Task: estimate the SevenNet-l3i5 (machine-learned potential) result for C3Si2Ta (P3m1, trigonal).
Answer: volume of the unit cell 140.4 Å³ and number of atoms in the cell 12

Q: What does r2SCAN give for BaLaO4Ti (P4/nmm, tetragonal)?
A: The volume of the unit cell (14 atoms) is 204.8 Å³.

Q: What does PBEsol give for Cu2Ni (Fm-3m, cubic)?
A: The unit cell volume (12 atoms) is 156.9 Å³.

Task: estimate the SevenNet-l3i5 (machine-learned potential) result for Sr2Si2S3O3 (Fmmm).
Answer: cell volume V 603.4 Å³ and number of atoms in the cell 40